HfZr2NbTe8 [C2/m]; rev-vdW-DF2; density of states within about 0.4 eV of the Fermi energy 0.478 states/eV per atom